DFT (PBE) gives spinel Co3O4 (remark: not the ground state) a unit-cell volume (Z = 8) of 531.6 Å³. DFT (PBE) predicts that TiO2 (P4_2/nmc) has a unit-cell volume of 61.22 Å³ and a number of formula units Z of 2. SOGGA predicts that CdMg4S2Te3 (Cm) has a volume of the unit cell (20 atoms) of 571.6 Å³ and a volume per atom of 28.58 Å³. DFT (PBEsol) gives CoCu (Cm) a unit cell volume of 130.4 Å³ and a number of formula units Z of 6.